NaAuCl2 [P3m1]; PBE+SOC; volume of the unit cell 112.4 Å³; number of formula units Z 1
CsBi2CuCl8 [P-1]; r²SCAN+rVV10; volume of the unit cell (12 atoms) 367.1 Å³; volume per atom 30.59 Å³
Au₃Hf [Pmmn]; PET-OMat (a learned potential that was trained on PBE), at its own relaxed structure and not DFT's; volume of the unit cell 146.3 Å³; number of atoms in the cell 8
MgVPt6 [P4/mmm]; r2SCAN meta-GGA; volume of the unit cell 119.2 Å³; number of formula units Z 1
Mg₄TeO₇ [F4̄3m]; MACE-MPA-0 (machine-learned potential); volume of the unit cell 655.9 Å³; number of atoms in the cell 48
Nb₃ZrC₃ [R3m]; HSE03; volume of the unit cell (hexagonal axes) 269.3 Å³; number of formula units Z 3
CuCr₂As₂ [P2₁/m]; r²SCAN+rVV10; volume of the unit cell 1239 Å³; number of atoms in the cell 80
antiperovskite InTi₃N; r²SCAN+rVV10; volume of the unit cell 72.57 Å³; number of formula units Z 1
Ho₂Ba₃P₄S₁₆ [Pbcn]; DFT (PBE); volume of the unit cell (100 atoms) 2577 Å³
ScHgO₂ [R3̄m]; r²SCAN+rVV10; volume of the unit cell (hexagonal axes, 12 atoms) 175.4 Å³
wurtzite AlN [P63mc]; r²SCAN+rVV10; volume of the unit cell (4 atoms) 41.48 Å³; volume per atom 10.37 Å³
Hf₂CaPbO₆ [P4/mmm]; DFT (PBEsol); volume of the unit cell 136.3 Å³; number of formula units Z 1; volume per atom 13.63 Å³